| Crystal | Space group | Theory | Remark | Result |
|---|---|---|---|---|
| Tl4PoSe4 | C2/m, monoclinic | r²SCAN+rVV10 | - | unit cell volume 533.9 Å³; number of atoms in the cell 18; volume per atom 29.66 Å³ |
| LaSnSb2 | P4/nmm, tetragonal | r²SCAN+rVV10 | - | volume of the conventional unit cell 234.9 Å³; number of atoms in the cell 8 |
| tetragonal BaC2 | I4/mmm | HSE06+D3 | - | unit cell volume (Z = 2) 133.3 Å³; volume per atom 22.22 Å³ |
| beta-silver orthovanadate | - | PBEsol | - | volume of the unit cell 235.7 Å³; number of formula units Z 2 |
| hexagonal PtPb | - | MS2 | - | unit-cell volume 86.64 Å³; number of formula units Z 2 |
| Ru2RhCo2Al5 | Pm, monoclinic | r2SCAN | - | volume of the conventional unit cell (10 atoms) 125.1 Å³; volume per atom 12.51 Å³ |
| cubic sodium tungsten bronze Na3W4O12 | Im-3, cubic | r2SCAN | - | cell volume 451.4 Å³; number of atoms in the cell 38 |
| Ga2PAs | P3m1, trigonal | LDA | - | unit cell volume 251.0 Å³; number of formula units Z 3 |
| Ta2NbW6Al3 | Immm, orthorhombic | HSE06 | doubtful: it relaxed to a cell whose proportions differ from the given one's by over 8% | volume of the unit cell 389.0 Å³; number of atoms in the cell 24; volume per atom 16.21 Å³ |
| Zr5Sn3 | P63/mcm | RPBE | - | unit cell volume 374.1 Å³; number of formula units Z 2; volume per atom 23.38 Å³ |
| AgCoP2O7 | P2_1, monoclinic | PBE+U | - | cell volume (Z = 2) 291.1 Å³ |
| Hf3ZrN2 | Imma, orthorhombic | PBE | - | conventional cell volume 377.6 Å³; number of formula units Z 4 |
| CoCrMoO6 | P-42_1m, tetragonal | r2SCAN | - | unit-cell volume 176.6 Å³; number of atoms in the cell 18 |
| Ru7IrO16 | Immm, orthorhombic | r2SCAN | - | conventional cell volume 503.5 Å³; number of atoms in the cell 48; volume per atom 10.49 Å³ |
| chromium aluminum carbide MAX phase | P6_3/mmc, hexagonal | PBEsol | - | volume of the conventional unit cell 86.29 Å³; number of formula units Z 2 |
| TiSnO4 | I-4m2, tetragonal | SG4 | - | unit cell volume 152.3 Å³; number of atoms in the cell 12 |